Simulation summary

| Formula | Symmetry | Case | Method | Remark | Result |
|---|---|---|---|---|---|
| rhombohedral AlNi16Y2 | R3m | - | r²SCAN | metallic, and in good metals electrons carry most of the heat | K/G 2.08; longitudinal sound velocity 5.90 km s⁻¹; shear wave velocity 3.19 km s⁻¹; average sound velocity 3.56 km s⁻¹; characteristic Debye temperature Θ 459 K; theoretical minimum κL 1.3 W/(m·K) |
| monoclinic Ag2HfRb2Te4 | C2/m | +2% biaxial strain in the (001) plane | HSE | - | calculated band-gap energy 0.58 eV |
| monoclinic Br4Cl2Rb2U | C2/m | - | r²SCAN+U | - | electron mass 2° off the a-axis 9.2 m_e; electron effective mass along [010] 12 m_e |
| Ba3GeO(010)/Cs2ZrCl6(100) interface | - | - | r²SCAN+rVV10 with HSE06 band edges | - | valence band offset Ev(Ba3GeO) − Ev(Cs2ZrCl6) 4.72 eV; conduction band offset Ec(Ba3GeO) − Ec(Cs2ZrCl6) 0.37 eV |
| ZnGeSe2 | P3m1 | - | r²SCAN | - | powder SHG coefficient 91.4 pm/V; maximum SHG coefficient d for parallel pump and harmonic polarizations 121 pm/V; Miller's ratio 0.103 pm/V |
| orthorhombic BiO6Sr2V | Cmc21 | mobile electrons | r²SCAN + SOC | - | thermoelectric power at 900 K and a carrier density of 1e+18 cm⁻³ -734 uV/K; thermoelectric power at 900 K and a carrier density of 1e+19 cm⁻³ -535 uV/K; thermoelectric power at 900 K and a carrier density of 1e+20 cm⁻³ -338 uV/K; thermoelectric power at 900 K and a carrier density of 1e+21 cm⁻³ -146 uV/K |
| orthorhombic AlBInSb3 | Pmn21 | - | r²SCAN | - | ΔEf 0.08 eV per atom |
| 1T-ZrTe2 | P-3m1 | - | r²SCAN + SOC | The undoped crystal's own electrons and holes change the coefficient by 10 μV/K or more up to 10²⁰ per cm³ at 300 K, up to 10²¹ at 600 K and up to 10²¹ at 900 K, and the second set's often at heavier doping and lower temperature too. Those values, of which some even have their sign reversed, hang on the overlap, and on giving electrons and holes the same relaxation time. r2SCAN can close a real gap. HSE06 gives these bands no gap | undoped electrical conductivity over relaxation time along the a axis at 300 K 94 ×10¹⁸ per Ω m s; undoped electrical conductivity over relaxation time along the a axis at 600 K 98 ×10¹⁸ per Ω m s; undoped electrical conductivity over relaxation time along the a axis at 900 K 100 ×10¹⁸ per Ω m s; intrinsic c-axis conductivity normalised by the relaxation time τ at 300 K 33 ×10¹⁸ per Ω m s; intrinsic c-axis conductivity normalised by the relaxation time τ at 600 K 33 ×10¹⁸ per Ω m s; intrinsic c-axis conductivity normalised by the relaxation time τ at 900 K 34 ×10¹⁸ per Ω m s |
| orthorhombic Ge3Si | Pmma | - | GGA-PBEsol | - | minimum optical phonon frequency ω_min at the Γ point (imaginary modes negative) 68.37 cm⁻¹ |
| bixbyite In2O3 | Ia-3 | - | DFT-LDA | - | static εr 10.9 |
| rhombohedral Al3Sc2Zn | R-3m | - | r²SCAN-L | - | average volume per atom 17.3 Å³ per atom |
| tetragonal Ag2Hf3Zr | P4mm | - | r²SCAN | - | interband imaginary permittivity ε″ at 3 eV 18; interband imaginary permittivity ε″ at 5 eV 6.5 |